Computed values

[GGA-PBE] GaPO4 [C2]: volume of the conventional unit cell = 310.8 Å³, number of atoms in the cell = 24
[PET-MAD-S 1.6 (machine-learned potential)] cubic FrCsAgScCl₆ [F4̄3m, cubic]: volume of the conventional unit cell (40 atoms) = 1153 Å³
[MS2] B2 PdAl [Pm-3m]: volume of the conventional unit cell (2 atoms) = 28.24 Å³
[r2SCAN meta-GGA] tetragonal AgScF₄ [P4/mmm, tetragonal]: volume of the conventional unit cell = 76.09 Å³, number of formula units Z = 1
[GGA-PBEsol] monoclinic Cs₃In₂I₅ [C2/m, monoclinic]: volume of the conventional unit cell (20 atoms) = 967.6 Å³, volume per atom = 48.38 Å³
[r2SCAN meta-GGA] orthorhombic MnFe₅Co₂ [Cmm2, orthorhombic] (remark: doubtful): volume of the conventional unit cell = 190.8 Å³, number of formula units Z = 2
[r2SCAN meta-GGA] monoclinic ordered Ta₀.₅Nb₀.₅MoAs₄ [Cm, monoclinic]: volume of the conventional unit cell (24 atoms) = 421.5 Å³
[GGA-PBE] tetragonal IrRhNiAl₃ [P4mm, tetragonal]: volume of the conventional unit cell (Z = 1) = 78.90 Å³